NaCoNi2O6 [C2/m]; r2SCAN meta-GGA; unit cell volume (20 atoms) 224.3 Å³
GeSe₂ (germanium diselenide) [P4₁2₁2]; DFT (PBEsol); unit cell volume 312.8 Å³; number of atoms in the cell 12